Calculated properties

## CuTi$_{3}$Sn$_{2}$P$_{6}$O$_{24}$ (P1)
r²SCAN+U results
formation energy from the elements: -2.52 eV/atom

## Cs2SnSe3 (C2/m)
r²SCAN+rVV10 results
rms displacement of Se along the a axis at 298 K: 0.207 angstrom
Se rms displacement from equilibrium along b, ⟨u_b²⟩^(1/2), at 298 K: 0.194 angstrom
rms displacement of Se along c at 298 K: 0.179 angstrom

## AlNi$_{4}$As$_{3}$ (P$\bar{6}$m2)
r2SCAN meta-GGA results
centroid of the occupied As 4p PDOS (E$_{F}$ = 0): -4.33 eV

## Ruddlesden-Popper SnBa$_{2}$O$_{4}$
r2SCAN meta-GGA results
net spin moment: 0.00 μB/atom

## SnCsI$_{2}$Br (Pmmm)
optB88-vdW results
V/N: 44.9 Å³ per atom

## Bi$_{4}$Sr$_{3}$BaO$_{12}$ (P1)
r2SCAN meta-GGA results
C45: -2.0 GPa
C46: 4.3 GPa
C56: -1.1 GPa

## Sr3CrSbO7 (I4mm)
r²SCAN+U and HSE06 results
frequency of the strongest IR mode: 542 cm⁻¹
intensity of the strongest infrared line: 1551 km/mol
sum of IR intensities: 9401 km/mol
highest longitudinal-optic (LO) polar mode frequency: 813 cm⁻¹

## CdCu$_{2}$GeTe$_{2}$S$_{2}$ (Fmm2)
r²SCAN + spin-orbit coupling results
remark: The undoped crystal's own electrons and holes change the coefficient by 10 μV/K or more up to 10¹⁸ per cm³ at 300 K, up to 10¹⁹ at 600 K and up to 10²⁰ at 900 K, and the second set's often at heavier doping and lower temperature too. Those values, of which some even have their sign reversed, hang on the gap, and on giving electrons and holes the same relaxation time. r2SCAN usually makes a gap too narrow. HSE06 gives these bands a gap of 0.72 eV
intrinsic thermopower at 300 K with a scattering rate proportional to the density of states: -311 μV/K
intrinsic thermopower at 600 K with a scattering rate proportional to the density of states: -203 μV/K
intrinsic thermopower at 900 K with a scattering rate proportional to the density of states: -156 μV/K